DFT results

Compound, Symmetry, Case, Functional, Result
TiS, P63/mmc, -0.8% biaxial strain in the (10-10) plane, r2SCAN, lowest Γ-point phonon frequency excluding acoustic modes (imaginary reported as negative) 246.5 cm^-1
In2Se, #164, -, PBEsol, lowest Γ-point phonon frequency excluding acoustic modes (imaginary reported as negative) 84.61 cm^-1
YLiAu4, R3m, -, PBEsol, lowest Γ-point phonon frequency excluding acoustic modes (imaginary reported as negative) 44.84 cm^-1; phonon-limited in-plane resistivity ρ_ab at room temperature 53.07 μΩ cm; c-axis ρ_e-ph at room temperature 130.3 μΩ cm; EPC constant λ 0.444; 300 K electron mean free path 3.969 nm
chalcopyrite CuGaSe2, #122, +0.75% biaxial strain in the (110) plane, r2SCAN, lowest Γ-point phonon frequency excluding acoustic modes (imaginary reported as negative) 65.95 cm^-1
ZnHgTi2O6, #146, -, PBEsol, "lowest Γ-point phonon frequency excluding acoustic modes (imaginary reported as negative) 83.87 cm^-1; relative permittivity ε_r (electronic contribution, averaged over directions) 6.540; directionally averaged long-wavelength refractive index 2.557; birefringence (n_e − n_o) -0.191"
Mg4PdAl, #97, -, LDA, lowest Γ-point phonon frequency excluding acoustic modes (imaginary reported as negative) 119.2 cm^-1
LiAgB2Se4, I-4, -, PBEsol, "lowest Γ-point phonon frequency excluding acoustic modes (imaginary reported as negative) 54.18 cm^-1; relative permittivity ε_r (electronic contribution, averaged over directions) 7.830; directionally averaged long-wavelength refractive index 2.798; birefringence (n_e − n_o) -0.069"
CdPtSn2O6, Cmmm, "+1.5% uniaxial strain along [001], other dimensions held", r2SCAN, lowest Γ-point phonon frequency excluding acoustic modes (imaginary reported as negative) 61.27 cm^-1
In2O3, #194, at 4 GPa, r2SCAN, lowest Γ-point phonon frequency excluding acoustic modes (imaginary reported as negative) 69.20 cm^-1
Sr2ZrPtO6, #87, -, SevenNet-l3i5+D3(BJ) (machine-learned potential), lowest Γ-point phonon frequency excluding acoustic modes (imaginary reported as negative) -70.17 cm^-1
MgPb3Ga4O10, P1, -, SevenNet-0 (machine-learned potential), lowest Γ-point phonon frequency excluding acoustic modes (imaginary reported as negative) 41.75 cm^-1
rock-salt YN, -, -3% uniaxial strain along [001], PET-OMAD-S (machine-learned potential), lowest Γ-point phonon frequency excluding acoustic modes (imaginary reported as negative) 188.6 cm^-1